{"compound": "RbCoBr3", "space_group": "No. 194", "method": "r2SCAN meta-GGA", "conventional cell volume [Å³]": 298.4, "number of atoms in the cell": 10}
{"compound": "NaCsGeCl6", "space_group": "F-43m", "method": "DFT (PBEsol)", "unit cell volume [Å³]": 1064, "number of atoms in the cell": 36}
{"compound": "Hf5N4Te3", "space_group": "No. 187", "method": "r2SCAN meta-GGA", "unit cell volume [Å³]": 210.4, "number of atoms in the cell": 12}
{"compound": "InAl2Ga2P3As2", "space_group": "No. 8", "method": "GFN1-xTB (tight binding)", "volume of the conventional unit cell [Å³]": 454.1, "number of atoms in the cell": 20}